Calculated properties

tetragonal ZnGaAlTe4 (I-4), 300 K by r2SCAN+rVV10 => single-grain lattice thermal conductivity κl (a axis, 100 nm grain) 3.2 W/m·K, lattice thermal conductivity along the b axis within a single 100 nm grain 3.2 W/m·K, lattice contribution to the thermal conductivity along c within one grain of size 100 nm 3.3 W/m·K
tetragonal BaScS2F (P4/mmm), 600 K by DFT (r2SCAN) => single-grain lattice thermal conductivity κl (a axis, 100 nm grain) 1.8 W/m·K, lattice thermal conductivity along the b axis within a single 100 nm grain 1.8 W/m·K, lattice contribution to the thermal conductivity along c within one grain of size 100 nm 2.6 W/m·K
rhombohedral SrHgO2 (R-3m), 600 K by DFT (r2SCAN) => single-grain lattice thermal conductivity κl (a axis, 100 nm grain) 3.0 W/m·K, lattice thermal conductivity along the b axis within a single 100 nm grain 3.0 W/m·K, lattice contribution to the thermal conductivity along c within one grain of size 100 nm 5.0 W/m·K
monoclinic Rb2SiS3 (C2/m), 300 K by r2SCAN+rVV10 => single-grain lattice thermal conductivity κl (a axis, 100 nm grain) 0.61 W/m·K, lattice thermal conductivity along the b axis within a single 100 nm grain 0.89 W/m·K, lattice contribution to the thermal conductivity along c within one grain of size 100 nm 0.54 W/m·K
trigonal BaPtRuO6 (P312), 600 K by DFT (r2SCAN) (remark: metallic, and in good metals electrons carry most of the heat; the lattice part leaves out scattering by electrons, so may be too high) => single-grain lattice thermal conductivity κl (a axis, 100 nm grain) 2.8 W/m·K, lattice thermal conductivity along the b axis within a single 100 nm grain 2.8 W/m·K, lattice contribution to the thermal conductivity along c within one grain of size 100 nm 1.1 W/m·K
rhombohedral FeSO3 (R-3), 600 K by r2SCAN+U => single-grain lattice thermal conductivity κl (a axis, 100 nm grain) 1.3 W/m·K, lattice thermal conductivity along the b axis within a single 100 nm grain 1.3 W/m·K, lattice contribution to the thermal conductivity along c within one grain of size 100 nm 1.4 W/m·K
VP2O7 (Fdd2), at 300 K by r2SCAN+U => single-grain lattice thermal conductivity κl (a axis, 100 nm grain) 2.3 W/m·K, lattice thermal conductivity along the b axis within a single 100 nm grain 2.6 W/m·K, lattice contribution to the thermal conductivity along c within one grain of size 100 nm 2.3 W/m·K
rhombohedral K3Cu3As2 (R-3m), 300 K by DFT (r2SCAN) => single-grain lattice thermal conductivity κl (a axis, 100 nm grain) 0.61 W/m·K, lattice thermal conductivity along the b axis within a single 100 nm grain 0.61 W/m·K, lattice contribution to the thermal conductivity along c within one grain of size 100 nm 0.52 W/m·K
orthorhombic Sr3GaP3 (Cmce), 300 K by r2SCAN+rVV10 => single-grain lattice thermal conductivity κl (a axis, 100 nm grain) 1.4 W/m·K, lattice thermal conductivity along the b axis within a single 100 nm grain 1.6 W/m·K, lattice contribution to the thermal conductivity along c within one grain of size 100 nm 1.6 W/m·K
trigonal Ba6PtRu2O12Cl2 (P-3m1), 300 K by DFT (r2SCAN) => single-grain lattice thermal conductivity κl (a axis, 100 nm grain) 1.2 W/m·K, lattice thermal conductivity along the b axis within a single 100 nm grain 1.2 W/m·K, lattice contribution to the thermal conductivity along c within one grain of size 100 nm 0.60 W/m·K
Sr3MgGeN4 (Pnna), at 600 K by DFT (r2SCAN) => single-grain lattice thermal conductivity κl (a axis, 100 nm grain) 1.7 W/m·K, lattice thermal conductivity along the b axis within a single 100 nm grain 2.0 W/m·K, lattice contribution to the thermal conductivity along c within one grain of size 100 nm 1.4 W/m·K
monoclinic Sm2Ta2O7Cl2 (C2/m), 300 K by DFT (r2SCAN) => single-grain lattice thermal conductivity κl (a axis, 100 nm grain) 2.8 W/m·K, lattice thermal conductivity along the b axis within a single 100 nm grain 7.3 W/m·K, lattice contribution to the thermal conductivity along c within one grain of size 100 nm 2.9 W/m·K
monoclinic Ho2Te4O11 (C2/c), 300 K by DFT (r2SCAN) => single-grain lattice thermal conductivity κl (a axis, 100 nm grain) 2.4 W/m·K, lattice thermal conductivity along the b axis within a single 100 nm grain 1.9 W/m·K, lattice contribution to the thermal conductivity along c within one grain of size 100 nm 1.6 W/m·K
orthorhombic CuBSe2 (Pna2_1), 300 K by DFT (r2SCAN) => single-grain lattice thermal conductivity κl (a axis, 100 nm grain) 2.9 W/m·K, lattice thermal conductivity along the b axis within a single 100 nm grain 2.7 W/m·K, lattice contribution to the thermal conductivity along c within one grain of size 100 nm 3.2 W/m·K
Ni(VO)2(PO4)2·4H2O (I4/m), at 300 K by r2SCAN+U => lattice contribution to the thermal conductivity along c within one grain of size 100 nm 3.1 W/m·K
monoclinic Bi3O4Cl (C2/c), 300 K by DFT (r2SCAN) => single-grain lattice thermal conductivity κl (a axis, 100 nm grain) 0.57 W/m·K, lattice thermal conductivity along the b axis within a single 100 nm grain 0.90 W/m·K, lattice contribution to the thermal conductivity along c within one grain of size 100 nm 1.4 W/m·K
teepleite (Na2[B(OH)4]Cl), 300 K by DFT (r2SCAN) => single-grain lattice thermal conductivity κl (a axis, 100 nm grain) 2.6 W/m·K, lattice thermal conductivity along the b axis within a single 100 nm grain 2.6 W/m·K, lattice contribution to the thermal conductivity along c within one grain of size 100 nm 2.5 W/m·K
hexagonal FeGe (P6/mmm), at 600 K by DFT (r2SCAN) (remark: metallic, and in good metals electrons carry most of the heat; the lattice part leaves out scattering by electrons, so may be too high) => single-grain lattice thermal conductivity κl (a axis, 100 nm grain) 3.3 W/m·K, lattice thermal conductivity along the b axis within a single 100 nm grain 3.3 W/m·K, lattice contribution to the thermal conductivity along c within one grain of size 100 nm 3.9 W/m·K
orthorhombic Na2PtO2 (Immm), 300 K by DFT (r2SCAN) => single-grain lattice thermal conductivity κl (a axis, 100 nm grain) 30 W/m·K, lattice thermal conductivity along the b axis within a single 100 nm grain 7.5 W/m·K, lattice contribution to the thermal conductivity along c within one grain of size 100 nm 4.2 W/m·K
Nd3CuGeS7 (P63), at 300 K by DFT (r2SCAN) => single-grain lattice thermal conductivity κl (a axis, 100 nm grain) 1.3 W/m·K, lattice thermal conductivity along the b axis within a single 100 nm grain 1.3 W/m·K, lattice contribution to the thermal conductivity along c within one grain of size 100 nm 2.0 W/m·K
triclinic SrMoN3 (P1), 600 K by DFT (r2SCAN) => single-grain lattice thermal conductivity κl (a axis, 100 nm grain) 2.7 W/m·K, lattice thermal conductivity along the b axis within a single 100 nm grain 1.8 W/m·K, lattice contribution to the thermal conductivity along c within one grain of size 100 nm 1.7 W/m·K
monoclinic Na3RuO4 (C2/m), 300 K by DFT (r2SCAN) => single-grain lattice thermal conductivity κl (a axis, 100 nm grain) 1.9 W/m·K, lattice thermal conductivity along the b axis within a single 100 nm grain 1.5 W/m·K, lattice contribution to the thermal conductivity along c within one grain of size 100 nm 1.9 W/m·K
monoclinic TbMoO4F (P2_1/c), 600 K by DFT (r2SCAN) => single-grain lattice thermal conductivity κl (a axis, 100 nm grain) 1.3 W/m·K, lattice thermal conductivity along the b axis within a single 100 nm grain 1.2 W/m·K, lattice contribution to the thermal conductivity along c within one grain of size 100 nm 1.5 W/m·K
tetragonal Zn2GeTe4 (I-42m), 300 K by r2SCAN+rVV10 => single-grain lattice thermal conductivity κl (a axis, 100 nm grain) 2.1 W/m·K, lattice thermal conductivity along the b axis within a single 100 nm grain 2.1 W/m·K, lattice contribution to the thermal conductivity along c within one grain of size 100 nm 3.1 W/m·K
orthorhombic MnAlGe (Pnma), 300 K by DFT (r2SCAN) => single-grain lattice thermal conductivity κl (a axis, 100 nm grain) 2.7 W/m·K, lattice thermal conductivity along the b axis within a single 100 nm grain 3.3 W/m·K, lattice contribution to the thermal conductivity along c within one grain of size 100 nm 2.9 W/m·K
hexagonal Dy3NiGaSe7 (P6_3), 600 K by DFT (r2SCAN) => single-grain lattice thermal conductivity κl (a axis, 100 nm grain) 0.48 W/m·K, lattice thermal conductivity along the b axis within a single 100 nm grain 0.48 W/m·K, lattice contribution to the thermal conductivity along c within one grain of size 100 nm 0.64 W/m·K
rhombohedral CrVF6 (R-3), 600 K by r2SCAN+U => single-grain lattice thermal conductivity κl (a axis, 100 nm grain) 4.7 W/m·K, lattice thermal conductivity along the b axis within a single 100 nm grain 4.7 W/m·K, lattice contribution to the thermal conductivity along c within one grain of size 100 nm 6.5 W/m·K
orthorhombic HgZn2O3 (Fdd2), 300 K by DFT (r2SCAN) => single-grain lattice thermal conductivity κl (a axis, 100 nm grain) 1.5 W/m·K, lattice thermal conductivity along the b axis within a single 100 nm grain 1.1 W/m·K, lattice contribution to the thermal conductivity along c within one grain of size 100 nm 1.4 W/m·K
orthorhombic NaGe3P3 (Pmc2_1), 600 K by DFT (r2SCAN) => single-grain lattice thermal conductivity κl (a axis, 100 nm grain) 3.5 W/m·K, lattice thermal conductivity along the b axis within a single 100 nm grain 0.37 W/m·K, lattice contribution to the thermal conductivity along c within one grain of size 100 nm 0.78 W/m·K
rhombohedral ordered In0.5Al0.5As (R3m), 300 K by r2SCAN+rVV10 => single-grain lattice thermal conductivity κl (a axis, 100 nm grain) 12 W/m·K, lattice thermal conductivity along the b axis within a single 100 nm grain 12 W/m·K, lattice contribution to the thermal conductivity along c within one grain of size 100 nm 7.6 W/m·K
triclinic NiGa(BO3)2 (P-1), 300 K by r2SCAN+U => single-grain lattice thermal conductivity κl (a axis, 100 nm grain) 11 W/m·K, lattice thermal conductivity along the b axis within a single 100 nm grain 9.7 W/m·K, lattice contribution to the thermal conductivity along c within one grain of size 100 nm 8.7 W/m·K
tetragonal Ra2H2Te (I4/mmm), 300 K by r2SCAN+rVV10 => single-grain lattice thermal conductivity κl (a axis, 100 nm grain) 2.2 W/m·K, lattice thermal conductivity along the b axis within a single 100 nm grain 2.2 W/m·K, lattice contribution to the thermal conductivity along c within one grain of size 100 nm 1.2 W/m·K